DFT results

Mg7Al22O40 (Cm)
functional: DFT-r2SCAN
unit cell volume (Z = 2): 1292 Å³

Nb6BC3 (Amm2)
functional: PET-OMAD-S (machine-learned potential)
unit cell volume: 237.6 Å³
number of formula units Z: 2
volume per atom: 11.88 Å³

Nb3N5 (#63)
functional: PET-OMAD-S (machine-learned potential)
unit cell volume (Z = 4): 405.3 Å³

Ba4Fe4O9 (#65)
functional: r²SCAN+U
unit cell volume (Z = 2): 517.5 Å³

Mg3InGaTe4 (#119)
functional: r²SCAN+rVV10
unit cell volume: 1192 Å³
number of atoms in the cell: 36
volume per atom: 33.12 Å³

cubic perovskite BaSnO3
functional: DFT-r2SCAN
unit cell volume: 70.51 Å³
number of atoms in the cell: 5

In2GaN3 (#44)
functional: PET-MAD-S 1.6 (machine-learned potential)
unit cell volume: 168.9 Å³
number of atoms in the cell: 12

K2Mn(SO4)2·2H2O (#2)
functional: SCAN
unit cell volume: 442.3 Å³
number of atoms in the cell: 38
volume per atom: 11.64 Å³

MnCo2B2 (#164)
functional: DFT-r2SCAN
unit cell volume: 48.20 Å³
number of atoms in the cell: 5

CoPt3 (#221)
functional: r²SCAN+rVV10
unit cell volume: 57.32 Å³
number of atoms in the cell: 4

CaSc2SiO6 (#9)
functional: DFT-HSE06
unit cell volume: 504.3 Å³
number of formula units Z: 4

BaNiGe3 (#107)
functional: DFT-r2SCAN
unit cell volume: 202.4 Å³
number of atoms in the cell: 10
volume per atom: 20.24 Å³

Ta5Ir3C (#193)
functional: DFT-r2SCAN
unit cell volume (Z = 2): 276.1 Å³
volume per atom: 15.34 Å³

Au4Cl3Br (P4/mmm)
functional: DFT-PBEsol
unit cell volume: 153.1 Å³
number of formula units Z: 1

Ag5O2(PO4)2 (#2)
functional: DFT-r2SCAN
unit cell volume (Z = 1): 229.5 Å³
volume per atom: 13.50 Å³

Sr4Te3 (#166)
functional: PET-MAD-S 1.6 (machine-learned potential)
unit cell volume (hexagonal axes): 880.3 Å³
number of formula units Z: 3